r2SCAN+U run on Ba2Co9O14 [R-3] finished: stiffness coefficient c11 = 289 GPa, stiffness coefficient c12 = 119 GPa, stiffness coefficient c13 = 75.0 GPa, stiffness coefficient c33 = 300 GPa, stiffness coefficient c44 = 25.9 GPa, stiffness coefficient c14 = 12.7 GPa
r2SCAN+U run on alluaudite-type NaMn₃(HPO₄)₂(PO₄) finished: stiffness coefficient c46 = 9.6 GPa
r2SCAN+rVV10 and r2SCAN run on orthorhombic ordered Hg₀.₅Cd₀.₅S [Pmn2₁, no. 31] finished: stiffness coefficient c11 = 83.1 GPa, stiffness coefficient c12 = 55.4 GPa, stiffness coefficient c13 = 48.6 GPa, stiffness coefficient c22 = 81.5 GPa, stiffness coefficient c23 = 47.6 GPa, stiffness coefficient c33 = 93.8 GPa
r2SCAN+U run on triclinic FeTe₆O₁₃ [P-1, no. 2] finished: stiffness coefficient c45 = -0.5 GPa, stiffness coefficient c46 = 2.6 GPa, stiffness coefficient c56 = 9.8 GPa
r2SCAN+rVV10 run on monoclinic C₄H₂₀N₄O₆P₂Zn [P2₁/c, no. 14] finished: stiffness coefficient c44 = 10.7 GPa, stiffness coefficient c55 = 16.2 GPa, stiffness coefficient c66 = 6.9 GPa, stiffness coefficient c15 = -0.7 GPa, stiffness coefficient c25 = 4.2 GPa, stiffness coefficient c35 = 1.0 GPa
r2SCAN run on monoclinic Ti₈VGe₂ [C2/m, no. 12] finished: stiffness coefficient c44 = 72.6 GPa, stiffness coefficient c55 = 39.1 GPa, stiffness coefficient c66 = 67.2 GPa, stiffness coefficient c15 = -6.2 GPa, stiffness coefficient c25 = 8.9 GPa, stiffness coefficient c35 = -6.1 GPa
r2SCAN run on tetragonal MgTa₂Pd₉ [I4/mmm, no. 139] finished: stiffness coefficient c11 = 255 GPa, stiffness coefficient c12 = 163 GPa, stiffness coefficient c13 = 148 GPa, stiffness coefficient c33 = 243 GPa, stiffness coefficient c44 = 92.9 GPa, stiffness coefficient c66 = 110 GPa
r2SCAN+rVV10 run on monoclinic Y₆Sn₂SbSe₃ [C2/m, no. 12] finished: stiffness coefficient c11 = 152 GPa, stiffness coefficient c12 = 27.1 GPa, stiffness coefficient c13 = 22.8 GPa, stiffness coefficient c22 = 113 GPa, stiffness coefficient c23 = 59.2 GPa, stiffness coefficient c33 = 120 GPa